Calculated properties

formula & symmetry & functional & result \\
\hline
PtAlO$_{4}$ & No. 109 & hybrid DFT (HSE06) & maximum absolute local magnetic moment on Pt (atomic-sphere integration) 0.30 μ_B; maximum absolute local magnetic moment on O (atomic-sphere integration) 0.16 μ_B \\
SrHgF$_{6}$ & No. 166 & hybrid DFT (HSE06) & maximum absolute local magnetic moment on Hg (atomic-sphere integration) 0.57 μ_B; maximum absolute local magnetic moment on F (atomic-sphere integration) 0.22 μ_B \\
SrCaTc$_{2}$O$_{8}$ & No. 82 & hybrid DFT (HSE06) & maximum absolute local magnetic moment on Tc (atomic-sphere integration) 0.43 μ_B \\
Mn$_{2}$HfTiO$_{6}$ & No. 146 & hybrid DFT (HSE06) & maximum absolute local magnetic moment on Mn (atomic-sphere integration) 4.20 μ_B \\
K4U3TiO12 & I4/mmm & hybrid DFT (HSE06) & maximum absolute local magnetic moment on U (atomic-sphere integration) 0.87 μ_B \\
quadruple perovskite LaCu$_{3}$Ru$_{4}$O$_{12}$ & - & hybrid DFT (HSE06) & maximum absolute local magnetic moment on Ru (atomic-sphere integration) 1.08 μ_B; maximum absolute local magnetic moment on Cu (atomic-sphere integration) 0.68 μ_B \\
MnNpI$_{6}$ & No. 162 & hybrid DFT (HSE06) & maximum absolute local magnetic moment on Mn (atomic-sphere integration) 4.60 μ_B; maximum absolute local magnetic moment on Np (atomic-sphere integration) 3.17 μ_B \\
Li$_{2}$AgThCl$_{8}$ & No. 2 & hybrid DFT (HSE06) & maximum absolute local magnetic moment on Ag (atomic-sphere integration) 0.41 μ_B; maximum absolute local magnetic moment on Cl (atomic-sphere integration) 0.13 μ_B \\